When cubic Nb6NiAu (No. 200) is calculated with rSCAN, the unit-cell volume is 135.9 Å³, the number of atoms in the cell is 8 and the volume per atom is 16.99 Å³.
We ran revTPSS on cubic Zn2Ge (No. 225) and found that its unit-cell volume is 198.8 Å³ and its number of atoms in the cell is 12.
We ran HSE06 on CuNiZn2 (P4/mmm) and found that its unit-cell volume (Z = 1) is 49.67 Å³ and its volume per atom is 12.42 Å³.
When orthorhombic TlCuS (No. 62) is calculated with r²SCAN+rVV10, the unit-cell volume is 250.6 Å³ and the number of formula units Z is 4.
When Al2Ru (P4/mmm) is calculated with OFR2, the unit-cell volume is 49.68 Å³ and the number of formula units Z is 1.
When trigonal ScGaN2 (No. 156) is calculated with r²SCAN+rVV10, the unit-cell volume (4 atoms) is 51.53 Å³.
When tetragonal Sr2RhAu3Sn4 (No. 115) is calculated with r2SCAN, the unit-cell volume is 244.4 Å³ and the number of atoms in the cell is 10.
When tetragonal La2CoGa10 (No. 139) is calculated with PBEsol, the unit-cell volume (26 atoms) is 479.3 Å³.
We ran PBEsol on rhombohedral Ti2GeO (No. 160) and found that its unit-cell volume (hexagonal axes, Z = 3) is 149.5 Å³.
When tetragonal Zr2MoSi2 (No. 127) is calculated with PET-OMAD-S (machine-learned potential), the unit-cell volume (Z = 2) is 167.0 Å³ and the volume per atom is 16.70 Å³.
When Sb2S3 (C2/m) is calculated with PBE+D3(BJ), the unit-cell volume (Z = 4) is 476.7 Å³ and the volume per atom is 23.84 Å³.
We ran LDA on trigonal MgAgInSn (No. 156) and found that its unit-cell volume is 93.50 Å³ and its number of atoms in the cell is 4.
When 1T-titanium disulfide (No. 164) is calculated with LDA, the unit-cell volume (Z = 1) is 51.63 Å³.
We ran SevenNet-l3i5 (machine-learned potential) on tetragonal BaCoCuP2 (No. 119) and found that its unit-cell volume (Z = 2) is 185.8 Å³.
When trigonal WMoN2 (No. 156) is calculated with PBEsol, the unit-cell volume (16 atoms) is 158.8 Å³.
We ran mBEEF on HZO (No. 119) and found that its unit-cell volume is 168.2 Å³ and its number of atoms in the cell is 12.
When CdTiO3 (Pmc21) is calculated with r2SCAN, the unit-cell volume is 220.4 Å³ and the number of atoms in the cell is 20.
When monoclinic Rb5K3S4 (No. 6) is calculated with r2SCAN, the unit-cell volume (12 atoms) is 402.5 Å³.
We ran PBEsol on monoclinic AgGaSeTe (No. 9) and found that its unit-cell volume (16 atoms) is 431.2 Å³.
When rhombohedral TmFe6Co6C6 (No. 166) is calculated with PBE, the unit-cell volume (hexagonal axes) is 540.4 Å³, the number of formula units Z is 3 and the volume per atom is 9.480 Å³.
We ran r²SCAN+rVV10 on Sc2Te2S (Pbcn) and found that its unit-cell volume is 526.6 Å³ and its number of formula units Z is 4.
We ran HISS on orthorhombic HfRhGe (No. 62) and found that its unit-cell volume (12 atoms) is 193.7 Å³.
We ran PET-OMAD-S (machine-learned potential) on tetragonal zinc tin antimonide (No. 122) and found that its unit-cell volume (16 atoms) is 495.1 Å³ and its volume per atom is 30.94 Å³.
When Al4SbSiTe3 (C2/m) is calculated with r²SCAN+D4, the unit-cell volume is 2147 Å³, the number of atoms in the cell is 72 and the volume per atom is 29.82 Å³.